DFT results

ordered Sc0.8Ga0.2N [No. 166] | DFT (PBEsol) | unit cell volume (hexagonal axes, 30 atoms): 325.0 Å³
ordered In0.5Ga0.5Se [No. 187] | PBE+D3(BJ) | unit-cell volume: 213.8 Å³ | number of atoms in the cell: 8
V4FeP [No. 97] | DFT (r2SCAN) | volume of the conventional unit cell: 150.8 Å³ | number of atoms in the cell: 12
ordered Si0.25Ge0.75O2 [No. 12] | DFT (PBE) | volume of the conventional unit cell (24 atoms): 224.2 Å³ | volume per atom: 9.341 Å³